Calculated properties

We ran GGA-PBEsol on RbNa2 (Imma) and found that its total spin moment is 0.00 μB per formula unit.
We ran r²SCAN on Na2AuCoO4 (Amm2) (remark: not the ground state) and found that its magnetic moment is 2.0 μB per formula unit.
When ZrNbC2 (R-3m) is calculated with r²SCAN, the net magnetic moment is 0.00 μB/formula unit.
When tetragonal Cs$_{2}$Ni$_{3}$RhAs$_{4}$ (P-4m2) is calculated with GGA-PBE, the magnetic moment is 0.00 μB/formula unit.
We ran r²SCAN on rhombohedral TaCo$_{2}$Ni (R-3m) and found that its magnetic moment is 1.0 μB per formula unit.
We ran r²SCAN on TiNbIr3Zn (P4/nmm) and found that its magnetic moment is 0.00 μB per formula unit.
When orthorhombic Fe$_{2}$Sn (Pnma) is calculated with r²SCAN, the magnetic moment is 5.26 μB per formula unit.
We ran PBEsol+SOC on rhombohedral Gd$_{2}$C (R-3m) and found that its total magnetic moment is 15.19 μB per formula unit.
We ran r²SCAN on Ho4Si3B8 (P4/mbm) (remark: 4f moments left out) and found that its total magnetic moment per formula unit is 0.00 μB.
We ran GGA-PBEsol on orthorhombic CrCu2FePd2Pt2 (No. 21) (remark: not the ground state) and found that its net moment is 6.34 μB/formula unit.
When tetragonal Sc$_{2}$MoSi$_{2}$ (P4/mbm) is calculated with r²SCAN, the net moment is 0.00 μB/formula unit.
We ran TM on tetragonal LaCoPb (P4/nmm) (remark: another spin order may be lower) and found that its total magnetic moment is 1.41 μB per formula unit.
We ran HSE on hexagonal CsI (P6$_{3}$/mmc) and found that its total spin moment per formula unit is 0.00 μB.
When tetragonal SnGe$_{2}$O$_{6}$ (P4$_{2}$/mnm) is calculated with HSE, the total magnetic moment is 0.00 μB/formula unit.
When YFe2B2 (Fddd) is calculated with GGA-PBE, the total magnetization is 0.21 μB per formula unit.
We ran BEEF-vdW on rhombohedral MnPt$_{2}$Al$_{4}$ (R-3m) (remark: other calculations of this phase find no net moment) and found that its magnetic moment per formula unit is 1.93 μB.